DFT results

formula	space group	method	result
FrCu2ICl2	P21/m	r2SCAN+rVV10	iodine electric field gradient (Vzz) 21.8 ×10²¹ V/m²; asymmetry parameter of the electric field gradient at I 0.83; magnitude of the I quadrupole coupling constant 363 MHz; highest I NQR frequency 98.7 MHz
tetragonal LiGaCl4	I-4	r2SCAN+rVV10	lithium electric field gradient (Vzz) -0.014 ×10²¹ V/m²; asymmetry parameter of the electric field gradient at Li 0.00; magnitude of the Li quadrupole coupling constant 0.014 MHz; highest Li NQR frequency 0.007 MHz; gallium electric field gradient (Vzz) -0.113 ×10²¹ V/m²; asymmetry parameter of the electric field gradient at Ga 0.00
Fr2KAl3F12	R-3m	r2SCAN	aluminum electric field gradient (Vzz) -2.98 ×10²¹ V/m²; asymmetry parameter of the electric field gradient at Al 0.08; magnitude of the Al quadrupole coupling constant 10.6 MHz; highest Al NQR frequency 3.16 MHz
tetragonal ordered In0.5Al0.5N	I-42d	r2SCAN	indium electric field gradient (Vzz) 5.00 ×10²¹ V/m²; asymmetry parameter of the electric field gradient at In 0.00; magnitude of the In quadrupole coupling constant 93.3 MHz; highest In NQR frequency 15.6 MHz; aluminum electric field gradient (Vzz) -0.60 ×10²¹ V/m²; asymmetry parameter of the electric field gradient at Al 0.00
monoclinic Eu2Cu(SO4)2(OH)4	P2_1/c	r2SCAN+U	copper electric field gradient (Vzz) -11.6 ×10²¹ V/m²; asymmetry parameter of the electric field gradient at Cu 0.09; magnitude of the Cu quadrupole coupling constant 61.8 MHz; highest Cu NQR frequency 31.0 MHz; sulfur electric field gradient (Vzz) -2.59 ×10²¹ V/m²; asymmetry parameter of the electric field gradient at S 0.84
tetragonal Sr2Pd4GeBi3	P-4m2	r2SCAN	strontium electric field gradient (Vzz) -0.55 ×10²¹ V/m²; asymmetry parameter of the electric field gradient at Sr 0.45; magnitude of the Sr quadrupole coupling constant 4.05 MHz; highest Sr NQR frequency 0.663 MHz; germanium electric field gradient (Vzz) -7.73 ×10²¹ V/m²; asymmetry parameter of the electric field gradient at Ge 0.00
C8H20N2O2Sn	Aea2	r2SCAN+rVV10	nitrogen electric field gradient (Vzz) -8.64 ×10²¹ V/m²; asymmetry parameter of the electric field gradient at N 0.03; magnitude of the N quadrupole coupling constant 4.27 MHz; highest N NQR frequency 3.23 MHz; tin electric field gradient (Vzz) -27.9 ×10²¹ V/m²; asymmetry parameter of the electric field gradient at Sn 0.51
triclinic CsYGe2Cl8	P-1	r2SCAN+rVV10	cesium electric field gradient (Vzz) 6.38 ×10²¹ V/m²; asymmetry parameter of the electric field gradient at Cs 0.72; magnitude of the Cs quadrupole coupling constant 0.529 MHz; highest Cs NQR frequency 0.107 MHz; yttrium electric field gradient (Vzz) 6.73 ×10²¹ V/m²; asymmetry parameter of the electric field gradient at Y 0.96